Computed values

formula	space group	case	functional	remark	result
Hf3Mn2Ag	P4/mmm	Zn substituting for Ag, 1 in 4	r²SCAN	-	N(E) within ~0.4 eV of E_F 0.746 states/eV per atom
BaAuCu intermetallic	No. 187	Ag_Au, sublattice concentration 1/8	r²SCAN	doubtful	N(E) within ~0.4 eV of E_F 0.393 states/eV per atom
Si11C	No. 115	C_i×, 48 atoms per supercell	r2SCAN+D3(BJ)-ATM	-	N(E) within ~0.4 eV of E_F 0.098 states/eV per atom
Fe2Co3Ga intermetallic	No. 164	-	HSE06	-	N(E) within ~0.4 eV of E_F 0.374 states/eV per atom; spin polarization around the Fermi energy -32.97 %; largest single-site spin moment (m_max) 3.221 Bohr magnetons